Task: estimate the r²SCAN result for Al₈BC₅ [No. 166].
Answer: mean Bader basin volume (Al) 4.6 Å³, mean Bader basin volume (B) 23.4 Å³ and mean Bader basin volume (C) 21.0 Å³

Task: estimate the r2SCAN+SOC result for hole transport in calcium tellurate [No. 60] (remark: The holes are so heavy that they may hop rather than move in bands, which the calculation assumes).
Answer: Seebeck coefficient at 600 K (doping 1e+18 per cm³) 807 μV/K, Seebeck coefficient at 600 K (doping 1e+19 per cm³) 608 μV/K, Seebeck coefficient at 600 K (doping 1e+20 per cm³) 410 μV/K and Seebeck coefficient at 600 K (doping 1e+21 per cm³) 218 μV/K

Task: estimate the r²SCAN result for Zr4NiSi [I422].
Answer: quadrupole coupling size (Ni) 10.0 MHz, highest NQR line (Ni) 5.02 MHz, field gradient Vzz (Si) 3.68 ×10²¹ V/m² and field gradient's asymmetry (Si) 0.00

Q: What does r²SCAN give for Au₃BiSb [No. 2]?
A: The energy of formation is 0.1 eV/atom.